Calculated properties

Ba4LaMn3O12 in R-3m, no. 166 by r2SCAN+U -> magnetisation μ_0M 0.33 T, spin polarization at the Fermi level 74 %
D03 Ta3W in Fm-3m, no. 225 by r2SCAN -> N(E_F) with SOC 1.01 per eV per atom, E_coh (SOC) 7.57 eV per atom
Ti4NbCo in C2/m, no. 12 by r2SCAN -> total magnetic moment per atom 0.06 Bohr magnetons per atom
Mn2Pd3Sn in C2/m, no. 12 by r2SCAN -> calculated electronic band gap E_g with SOC included 0.00 eV
ZnSe (100) on a GaP (100) substrate, fit 2 by r2SCAN+rVV10 -> minimum film–substrate interatomic distance 2.30 Å
CsTbZnSe3 in Cmcm, no. 63, missing Zn atom (VZn) by r2SCAN+rVV10 with HSE06 band edges (remark: 4f levels left out) -> transition level ε(+2/0) measured from the VBM 0.26 eV, transition level ε(+2/0) measured down from the CBM 2.73 eV, transition level ε(-1/-2) measured from the VBM 1.05 eV, transition level ε(-1/-2) measured down from the CBM 1.94 eV
Hf-ended SrHfO3 (010) (orthorhombic perovskite structure) covered by Zr (0001) by r2SCAN+rVV10 -> equilibrium interfacial distance d_0 1.51 Å
In3AsSe2S in Pmn2_1, no. 31 by r2SCAN+rVV10 -> Pugh's ratio B/G 2.10, longitudinal speed of sound 3.15 km s⁻¹, shear-wave speed c_s 1.70 km s⁻¹, Debye sound velocity v_D 1.90 km s⁻¹, Debye temperature 185 K, minimum lattice thermal conductivity 0.39 W m-1 K-1
PdGeO4 in C2/m, no. 12, Al replacing Ge (AlGe), in equilibrium with the phases into which the crystal would decompose by r2SCAN+rVV10 with HSE06 band edges -> energy of formation for net charge -1 with the electron chemical potential at the VBM 2.50 eV
stishovite (SiO2) in P4_2/mnm, no. 136 by r2SCAN -> bulk modulus B 310 GPa; vs experimental value: bulk modulus = 288 GPa (stishovite, high-pressure X-ray diffraction)
Mn3CrO8 in P6_3mc, no. 186, at 300 K by r2SCAN+U -> intragrain lattice thermal conductivity along a for a grain size of 100 nm 11 W m-1 K-1, b-axis lattice thermal conductivity of a single 100 nm grain 11 W m-1 K-1, c-axis lattice thermal conductivity of a single 100 nm grain 9.7 W m-1 K-1
SeS in P1 by HSE06+BSE -> binding energy of the lowest Q = 0 exciton 0.494 eV, photon energy of the first optically allowed exciton resonance 2.486 eV